Computed values

C10H12N2O8S2 [P-1]; r²SCAN+rVV10; E_above_hull 291 meV atom⁻¹; atomisation energy per atom 4.66 eV per atom; mass density 1.72 g cm⁻³
SrAgZn [Pnma]; DFT-r2SCAN; plasma frequency ωp 4.46 eV; rms Fermi velocity ⟨v_F²⟩^(1/2) 5.86 ×10⁵ m/s; figure of merit ρ0λ 15.5 ×10⁻¹⁶ Ω m²; minimum plasma energy ħω_p 3.45 eV; Drude plasma energy (maximum over directions) 5.41 eV; resistivity–mean free path product along the best axis 11.0 ×10⁻¹⁶ Ω m²
Pb5Se5O [C2/m]; DFT-HSE06; calculated Eg 0.00 eV
AuInGa2 [P21/m]; DFT-r2SCAN; volume-specific absorption cross-section σ_abs/V of a small sphere in H₂O (400–700 nm) 7.3 μm²/μm³; volume-specific absorption cross-section σ_abs/V of a small sphere in H₂O (700–1350 nm) 2.2 μm²/μm³